DFT results

Task: estimate the r2SCAN+rVV10 shifted to the HSE06 gap result for orthorhombic CsRbS₂ in Pnma.
Answer: absorption threshold for vertical transitions at α = 1 μm⁻¹ 3.30 eV, calculated offset of the absorption onset above the band gap 0.55 eV, absorption threshold for vertical transitions at α = 10 μm⁻¹ 4.78 eV, direct-transition absorption coefficient α(589 nm) 0.00 per μm and ideal solar cell efficiency for a 0.5 μm thick absorber with direct absorption only 3.1 %

Task: estimate the r2SCAN shifted to the HSE06 gap result for Ca2InTaO6 in P21/c.
Answer: absorption threshold for vertical transitions at α = 1 μm⁻¹ 5.96 eV, calculated offset of the absorption onset above the band gap 0.30 eV, absorption threshold for vertical transitions at α = 10 μm⁻¹ 6.17 eV, direct-transition absorption coefficient α(589 nm) 0.00 per μm and ideal solar cell efficiency for a 0.5 μm thick absorber with direct absorption only 0.0 %

Task: estimate the r2SCAN shifted to the HSE06 gap result for orthorhombic Y(SeO₃)Br in Pnma.
Answer: absorption threshold for vertical transitions at α = 1 μm⁻¹ 5.56 eV, calculated offset of the absorption onset above the band gap 0.05 eV, absorption threshold for vertical transitions at α = 10 μm⁻¹ 5.61 eV, direct-transition absorption coefficient α(589 nm) 0.00 per μm and ideal solar cell efficiency for a 0.5 μm thick absorber with direct absorption only 0.0 %

Q: What does r2SCAN shifted to the HSE06 gap give for tetragonal HgZn(SCN)₄ in I4̄?
A: The absorption threshold for vertical transitions at α = 1 μm⁻¹ is 3.94 eV, the calculated offset of the absorption onset above the band gap is 0.30 eV, the absorption threshold for vertical transitions at α = 10 μm⁻¹ is 3.98 eV, the direct-transition absorption coefficient α(589 nm) is 0.00 per μm and the ideal solar cell efficiency for a 0.5 μm thick absorber with direct absorption only is 0.0 %.

Task: estimate the r2SCAN+U shifted to the HSE06 gap result for PbFeF5 in C2/c.
Answer: absorption threshold for vertical transitions at α = 1 μm⁻¹ 3.95 eV, calculated offset of the absorption onset above the band gap 0.03 eV, absorption threshold for vertical transitions at α = 10 μm⁻¹ 5.32 eV, direct-transition absorption coefficient α(589 nm) 0.00 per μm and ideal solar cell efficiency for a 0.5 μm thick absorber with direct absorption only 0.0 %

Q: What does r2SCAN shifted to the HSE06 gap give for monoclinic KBOF₂ in P2₁/c?
A: The absorption threshold for vertical transitions at α = 1 μm⁻¹ is 8.83 eV, the calculated offset of the absorption onset above the band gap is 0.73 eV, the absorption threshold for vertical transitions at α = 10 μm⁻¹ is 10.37 eV, the direct-transition absorption coefficient α(589 nm) is 0.00 per μm and the ideal solar cell efficiency for a 0.5 μm thick absorber with direct absorption only is 0.0 %.

Q: What does r2SCAN shifted to the HSE06 gap give for orthorhombic CsKMgH₄ in Cmcm?
A: The absorption threshold for vertical transitions at α = 1 μm⁻¹ is 4.20 eV, the calculated offset of the absorption onset above the band gap is 0.24 eV, the absorption threshold for vertical transitions at α = 10 μm⁻¹ is 4.40 eV, the direct-transition absorption coefficient α(589 nm) is 0.00 per μm and the ideal solar cell efficiency for a 0.5 μm thick absorber with direct absorption only is 0.0 %.

Task: estimate the r2SCAN shifted to the HSE06 gap result for La2Ti3O9 in P-1.
Answer: absorption threshold for vertical transitions at α = 1 μm⁻¹ 4.56 eV, calculated offset of the absorption onset above the band gap 0.32 eV, absorption threshold for vertical transitions at α = 10 μm⁻¹ 5.04 eV, direct-transition absorption coefficient α(589 nm) 0.00 per μm and ideal solar cell efficiency for a 0.5 μm thick absorber with direct absorption only 0.0 %

Task: estimate the r2SCAN+U shifted to the HSE06 gap result for Rb3MnO3 in P21/c.
Answer: absorption threshold for vertical transitions at α = 1 μm⁻¹ 3.06 eV, calculated offset of the absorption onset above the band gap 0.07 eV, absorption threshold for vertical transitions at α = 10 μm⁻¹ 4.09 eV, direct-transition absorption coefficient α(589 nm) 0.00 per μm and ideal solar cell efficiency for a 0.5 μm thick absorber with direct absorption only 3.6 %

Task: estimate the r2SCAN+U shifted to the HSE06 gap result for orthorhombic Cd(VO)₂(PO₄)₂ in Fdd2.
Answer: absorption threshold for vertical transitions at α = 1 μm⁻¹ 3.35 eV, calculated offset of the absorption onset above the band gap 0.14 eV, absorption threshold for vertical transitions at α = 10 μm⁻¹ 4.76 eV, direct-transition absorption coefficient α(589 nm) 0.00 per μm and ideal solar cell efficiency for a 0.5 μm thick absorber with direct absorption only 1.7 %

Q: What does r2SCAN+rVV10 shifted to the HSE06 gap give for Cs6ZnBr8 in R-3?
A: The absorption threshold for vertical transitions at α = 1 μm⁻¹ is 4.83 eV, the calculated offset of the absorption onset above the band gap is 0.05 eV, the absorption threshold for vertical transitions at α = 10 μm⁻¹ is 5.07 eV, the direct-transition absorption coefficient α(589 nm) is 0.00 per μm and the ideal solar cell efficiency for a 0.5 μm thick absorber with direct absorption only is 0.0 %.

Q: What does r2SCAN+U shifted to the HSE06 gap give for tetragonal Ca₈ZnCo₃Si₈O₂₈ in P4̄?
A: The absorption threshold for vertical transitions at α = 1 μm⁻¹ is 5.10 eV, the calculated offset of the absorption onset above the band gap is 0.66 eV, the absorption threshold for vertical transitions at α = 10 μm⁻¹ is 6.25 eV, the direct-transition absorption coefficient α(589 nm) is 0.00 per μm and the ideal solar cell efficiency for a 0.5 μm thick absorber with direct absorption only is 0.0 %.